First-principles data

GeScSbSe4 in I-4m2
functional: RPBE
volume of the unit cell (Z = 2): 366.5 Å³

Co3O2F4 in P21/c
functional: r²SCAN+rVV10
unit cell volume: 188.6 Å³
number of formula units Z: 2
volume per atom: 10.48 Å³

YSc2N3 in P-3m1
functional: MACE-MPA-0 (machine-learned potential)
unit cell volume (Z = 1): 75.75 Å³

LaY2RhPd2Sn3 in Amm2
functional: mBEEF
volume of the unit cell: 395.2 Å³
number of atoms in the cell: 18

ArCrI3 in P63/mmc
functional: PBE
cell volume V (Z = 2): 494.1 Å³

LaCa4Mg in P4/mmm
functional: WC
unit cell volume: 217.5 Å³
number of atoms in the cell: 6
volume per atom: 36.25 Å³

SrCu2O4 in I41/a
functional: SCAN+rVV10
volume of the conventional unit cell: 332.7 Å³
number of atoms in the cell: 28

Ti2Ta3Nb3C4 in P3m1
functional: r2SCAN
unit cell volume: 164.9 Å³
number of formula units Z: 1

mercuric oxide in P3221
functional: PBE+D3
conventional cell volume: 95.91 Å³
number of atoms in the cell: 6

MgAg2GeSe4 in I-42m
functional: PBEsol
unit cell volume: 404.9 Å³
number of atoms in the cell: 16

C12H16Cu2N8 in Fdd2
functional: r²SCAN+rVV10
unit-cell volume: 2931 Å³
number of atoms in the cell: 304
volume per atom: 9.640 Å³

Hf2Ti2CN2 in Imm2
functional: r2SCAN
unit cell volume (Z = 2): 173.4 Å³

nickel in I4/mmm
functional: PBEsol
volume of the conventional unit cell (2 atoms): 20.97 Å³

copper vanadium selenide in I-42m
functional: PBE
unit cell volume (Z = 2): 341.1 Å³

Mo2O2(PO4)(P2O7) in P21/c
functional: r²SCAN+U
volume of the conventional unit cell: 1128 Å³
number of atoms in the cell: 72

TiCu3 in Pm-3m
functional: EAM (force field)
unit cell volume (4 atoms): 52.83 Å³
volume per atom: 13.21 Å³

Zr14N15 in P-3m1
functional: r2SCAN
unit cell volume: 352.6 Å³
number of formula units Z: 1

WOs2Al in Fm-3m
functional: PET-OMat-S (machine-learned potential)
cell volume V (Z = 4): 234.8 Å³

TiVSi4 in Amm2
functional: MACE-MPA-0 (machine-learned potential)
cell volume: 161.8 Å³
number of formula units Z: 2
volume per atom: 13.49 Å³

Ta2CuAl in I4/mmm
functional: PBEsol
unit cell volume (Z = 2): 123.2 Å³

BaAuZn2 in R-3m
functional: PBEsol
unit cell volume (hexagonal axes): 289.9 Å³
number of atoms in the cell: 12
volume per atom: 24.16 Å³

Zr2W3N5 in R-3m
functional: PBEsol
unit-cell volume (hexagonal axes, 30 atoms): 320.4 Å³

TlInAl2Po4 in P4/mcc
functional: HSE06
cell volume V (16 atoms): 532.6 Å³

BaPd2Bi2 in P21/m
functional: r²SCAN+rVV10
volume of the conventional unit cell (10 atoms): 260.3 Å³

AuIn2 in Fm-3m
functional: AM05
unit cell volume: 278.6 Å³
number of atoms in the cell: 12

Fe5PdNi6 in Cmmm
functional: PBEsol
unit cell volume: 267.2 Å³
number of atoms in the cell: 24

ZnTi2O4 in Cmcm
functional: PET-OMat-S (machine-learned potential)
unit cell volume: 284.2 Å³
number of atoms in the cell: 28

HBO2 in Cc
functional: r2SCAN
unit cell volume (Z = 4): 112.6 Å³

Bi3SbSe8 in P1
functional: PET-MAD-S 1.6+D3(BJ) (machine-learned potential)
volume of the unit cell (Z = 1): 348.1 Å³

L12 Ag3Au
functional: EAM (force field)
unit-cell volume (4 atoms): 67.25 Å³

BaNiP2 in P21/c
functional: r2SCAN
conventional cell volume (8 atoms): 176.3 Å³

PbSnS2 in Imma
functional: PBEsol
conventional cell volume (Z = 8): 789.5 Å³